compound	space group	theory	result
RbBiO$_2$	R$\bar{3}$m	DFT-r2SCAN	high-frequency dielectric constant 5.02; lowest optical phonon frequency -101 1/cm; highest zone-centre vibrational frequency including the LO shift 419 1/cm
Cs2AgSbBr6 double perovskite	Fm-3m	HSEsol	E$_f$ -1.19 eV/atom